## Rb3NaIr2O8 (C2/m)
r2SCAN meta-GGA results
electron mass (along b): 2.9 m_e
electron mass (along a): 28 m_e

## trigonal HgGeTeO6 (P312, #149)
r2SCAN meta-GGA results
electron mass (in the ab plane): 0.23 m_e
electron mass (along c): 0.25 m_e

## trigonal Ba4Nb2O9 (P-3m1, #164)
r2SCAN meta-GGA results
electron mass (in the ab plane): 0.86 m_e
electron mass (along c): 0.85 m_e

## CsSbCl4F2 (P42/m)
r2SCAN+rVV10 results
electron mass (in the ab plane): 0.90 m_e
electron mass (along c): 0.56 m_e

## monoclinic TlReOCl4 (C2/m, #12)
r2SCAN+rVV10 results
electron mass (along b): 0.27 m_e
electron mass (at 8° from c): 15 m_e
electron mass (at 8° from the normal to the bc plane): 47 m_e

## monoclinic RbTcBr5 (C2/c, #15)
r2SCAN+rVV10 results
electron mass (along c): 0.26 m_e
electron mass (along b): 16 m_e

## orthorhombic Rb2Ag2HfSe4 (C222, #21)
r2SCAN+rVV10 results
electron mass (along b): 0.32 m_e
electron mass (along a): 0.35 m_e
electron mass (along c): 0.44 m_e

## trigonal Tl2Al2Sb2O7 (P-3m1, #164)
r2SCAN meta-GGA results
electron mass (in the ab plane): 0.53 m_e
electron mass (along c): 0.67 m_e